Calculated properties

amorphous TiO2, electrons trapped by the film itself, mean over sites
functional: HSE06
remark: this method missed its lab check; a learned potential made the glass
vertical level above valence band (charge -1 to 0): 2.59 eV
vertical level below conduction band (charge -1 to 0): 1.65 eV
vertical level above valence band (charge -2 to -1): 3.38 eV
vertical level below conduction band (charge -2 to -1): 0.86 eV

amorphous Si3N4, V on Si's site, mean over sites
functional: HSE06
remark: this method missed its lab check in oxides; a learned potential made the glass; only 1 of 6 sites gave a value
vertical level above valence band (charge -1 to -2): 4.26 eV
vertical level below conduction band (charge -1 to -2): -0.35 eV